| Crystal | Space group | Theory | Y 4d electron count per atom (filled states) | Band center ε_4d − E_F of occupied Y states [eV] | Au 5d electron count per atom (filled states) | Band center ε_5d − E_F of occupied Au states [eV] | Zn 3d electron count per atom (filled states) | Band center ε_3d − E_F of occupied Zn states [eV] |
|---|---|---|---|---|---|---|---|---|
| YAu2Zn2Ga | #164 | DFT (r2SCAN) | 2.4 | -2.72 | 9.7 | -5.18 | 10 | -7.76 |